First-principles data

[r²SCAN] YPt2Zn [R-3m, no. 166]: shortest Pt–Zn distance = 2.60 angstrom, shortest Y–Pt distance = 2.94 angstrom
[r²SCAN] ZrPd12Bi3 [P4/mmm, no. 123]: nearest-neighbour Pd–Pd distance = 2.80 angstrom, shortest Zr–Pd distance = 2.80 angstrom, shortest Pd–Bi distance = 2.88 angstrom
[r²SCAN] RhPd2PtGe2 [Pmc21, no. 26]: shortest Pt–Ge distance = 2.44 angstrom, shortest Pd–Ge distance = 2.47 angstrom, shortest Rh–Ge distance = 2.49 angstrom
[r²SCAN] La2PdCu3 [Fmmm, no. 69]: nearest-neighbour Cu–Cu distance = 2.44 angstrom, shortest Pd–Cu distance = 2.57 angstrom, shortest La–Cu distance = 3.13 angstrom, shortest La–Pd distance = 3.16 angstrom
[r²SCAN] Sr2IrNbO6 [Fm-3m, no. 225]: shortest Nb–O distance = 1.97 angstrom, shortest Ir–O distance = 2.02 angstrom, shortest Sr–O distance = 2.82 angstrom
[r²SCAN] Ca3Ni2Al7 [R-3m, no. 166]: shortest Ni–Al distance = 2.43 angstrom, nearest-neighbour Al–Al distance = 2.74 angstrom, shortest Ca–Ni distance = 3.19 angstrom, shortest Ca–Al distance = 3.24 angstrom
[r²SCAN] Cr5Sb4 [I4/m]: shortest Cr–Sb distance = 2.74 angstrom
[r²SCAN] La3YAl4 [P4/mmm, no. 123]: shortest Y–Al distance = 3.12 angstrom, shortest La–Al distance = 3.29 angstrom